First-principles data

CuAs₃O₈ [No. 12]; r²SCAN shifted to the HSE06 gap; computed absorption onset relative to the band gap 0.15 eV; direct absorption onset at α = 10 μm⁻¹ 1.19 eV; optical absorption coefficient for vertical transitions at a wavelength of 589 nm 15 per μm; ideal solar cell efficiency for a 0.5 μm thick absorber with direct absorption only 27.4 %
AuScSnS₃ [No. 63]; r²SCAN shifted to the HSE06 gap; computed absorption onset relative to the band gap 0.72 eV; direct absorption onset at α = 10 μm⁻¹ 1.97 eV; optical absorption coefficient for vertical transitions at a wavelength of 589 nm 27 per μm; ideal solar cell efficiency for a 0.5 μm thick absorber with direct absorption only 13.8 %
Ag2HgOCl2 [Cmc21]; r²SCAN shifted to the HSE06 gap; computed absorption onset relative to the band gap 0.49 eV; direct absorption onset at α = 10 μm⁻¹ 3.68 eV; optical absorption coefficient for vertical transitions at a wavelength of 589 nm 0.00 per μm; ideal solar cell efficiency for a 0.5 μm thick absorber with direct absorption only 9.7 %
AcCdPO [No. 129]; r²SCAN shifted to the HSE06 gap; computed absorption onset relative to the band gap 0.14 eV; direct absorption onset at α = 10 μm⁻¹ 2.87 eV; optical absorption coefficient for vertical transitions at a wavelength of 589 nm 0.47 per μm; ideal solar cell efficiency for a 0.5 μm thick absorber with direct absorption only 17.9 %
Rb₃CeSc₃Se₈ [No. 166]; r²SCAN+rVV10 shifted to the HSE06 gap; computed absorption onset relative to the band gap 0.46 eV; direct absorption onset at α = 10 μm⁻¹ 2.51 eV; optical absorption coefficient for vertical transitions at a wavelength of 589 nm 0.22 per μm; ideal solar cell efficiency for a 0.5 μm thick absorber with direct absorption only 14.2 %
BaBS₃ [No. 1]; r²SCAN+rVV10 shifted to the HSE06 gap; computed absorption onset relative to the band gap 0.10 eV; direct absorption onset at α = 10 μm⁻¹ 3.42 eV; optical absorption coefficient for vertical transitions at a wavelength of 589 nm 0.00 per μm; ideal solar cell efficiency for a 0.5 μm thick absorber with direct absorption only 9.8 %
Cs₂CeS₂Br₂ [No. 139]; r²SCAN+rVV10 shifted to the HSE06 gap; computed absorption onset relative to the band gap 0.13 eV; direct absorption onset at α = 10 μm⁻¹ 2.58 eV; optical absorption coefficient for vertical transitions at a wavelength of 589 nm 4.2 per μm; ideal solar cell efficiency for a 0.5 μm thick absorber with direct absorption only 29.4 %
BiAuO2 [R-3m]; r²SCAN shifted to the HSE06 gap+SOC; computed absorption onset relative to the band gap 1.47 eV; direct absorption onset at α = 10 μm⁻¹ 3.04 eV; optical absorption coefficient for vertical transitions at a wavelength of 589 nm 0.00 per μm; ideal solar cell efficiency for a 0.5 μm thick absorber with direct absorption only 4.7 %
LiTl₂AgSe₂ [No. 72]; r²SCAN+rVV10 shifted to the HSE06 gap; computed absorption onset relative to the band gap 0.70 eV; direct absorption onset at α = 10 μm⁻¹ 2.06 eV; optical absorption coefficient for vertical transitions at a wavelength of 589 nm 14 per μm; ideal solar cell efficiency for a 0.5 μm thick absorber with direct absorption only 15.8 %
BaAg₂GaF₈ [No. 2]; r²SCAN shifted to the HSE06 gap; computed absorption onset relative to the band gap 0.04 eV; direct absorption onset at α = 10 μm⁻¹ 0.82 eV; optical absorption coefficient for vertical transitions at a wavelength of 589 nm 1.5 per μm; ideal solar cell efficiency for a 0.5 μm thick absorber with direct absorption only 16.1 %
LiBiI₄ [No. 10]; r²SCAN+rVV10 shifted to the HSE06 gap; computed absorption onset relative to the band gap 0.34 eV; direct absorption onset at α = 10 μm⁻¹ 3.12 eV; optical absorption coefficient for vertical transitions at a wavelength of 589 nm 0.00 per μm; ideal solar cell efficiency for a 0.5 μm thick absorber with direct absorption only 6.8 %
RbHg₂TcBr₈ [No. 2]; r²SCAN+rVV10 shifted to the HSE06 gap; computed absorption onset relative to the band gap 0.08 eV; direct absorption onset at α = 10 μm⁻¹ 1.66 eV; ideal solar cell efficiency for a 0.5 μm thick absorber with direct absorption only 26.8 %
K₃Cu₃As₂ [No. 166]; r²SCAN shifted to the HSE06 gap; computed absorption onset relative to the band gap 0.01 eV; direct absorption onset at α = 10 μm⁻¹ 2.42 eV; optical absorption coefficient for vertical transitions at a wavelength of 589 nm 2.4 per μm; ideal solar cell efficiency for a 0.5 μm thick absorber with direct absorption only 21.2 %
YbP₂N₄ [No. 9]; r²SCAN shifted to the HSE06 gap+SOC; computed absorption onset relative to the band gap 0.07 eV; direct absorption onset at α = 10 μm⁻¹ 2.76 eV; optical absorption coefficient for vertical transitions at a wavelength of 589 nm 0.00 per μm; ideal solar cell efficiency for a 0.5 μm thick absorber with direct absorption only 11.1 %
SrAgScSe₃ [No. 11]; r²SCAN shifted to the HSE06 gap; computed absorption onset relative to the band gap 0.70 eV; direct absorption onset at α = 10 μm⁻¹ 2.81 eV; optical absorption coefficient for vertical transitions at a wavelength of 589 nm 0.93 per μm; ideal solar cell efficiency for a 0.5 μm thick absorber with direct absorption only 15.9 %
RbKSiTe₂S [No. 12]; r²SCAN+rVV10 shifted to the HSE06 gap; computed absorption onset relative to the band gap 0.51 eV; direct absorption onset at α = 10 μm⁻¹ 3.51 eV; optical absorption coefficient for vertical transitions at a wavelength of 589 nm 0.00 per μm; ideal solar cell efficiency for a 0.5 μm thick absorber with direct absorption only 3.9 %